Within r2SCAN+rVV10, amorphous (SiO<sub>2</sub>)<sub>0.75</sub>(B<sub>2</sub>O<sub>3</sub>)<sub>0.138</sub>(Al<sub>2</sub>O<sub>3</sub>)<sub>0.113</sub> (remark: a learned potential made the glass; the cells have voids) is found to have a c<sub>v</sub> (harmonic, 500 K) of 1.02 kJ/(kg K) and a c<sub>v</sub> (harmonic, 600 K) of 1.09 kJ/(kg K).